1. NiAs-type titanium(II) selenide: SevenNet-0 (machine-learned potential) unit-cell volume 69.10 Å³, number of formula units Z 2
2. monoclinic NaAsS2 (#9): DFT (LDA) unit-cell volume (Z = 4) 339.8 Å³, volume per atom 21.24 Å³
3. trigonal Sr2MnTcO6 (#164): r2SCAN+U unit-cell volume 247.8 Å³, number of formula units Z 2
4. tetragonal KTlLaNbO5 (#129): DFT-r2SCAN unit-cell volume (Z = 2) 311.8 Å³